DFT results

[DFT-r2SCAN] Cu5Au6Si (Immm): unscreened plasma energy of free electrons = 6.92 eV, least unscreened plasma energy over polarisations = 6.48 eV, plasmonic quality −ε1/ε2 at 633 nm = 1.7, sunlight absorbed by an opaque piece = 23 %, daylight through a 10 nm film = 42 %, width of hyperbolic range = 0.00 eV
[DFT-r2SCAN] Ni₅CuB₂ (Immm): unscreened plasma energy of free electrons = 4.44 eV, least unscreened plasma energy over polarisations = 3.99 eV, lowest plasmon = 10.95 eV, plasmonic quality −ε1/ε2 at 633 nm = 0.22, sunlight absorbed by an opaque piece = 38 %, daylight through a 10 nm film = 28 %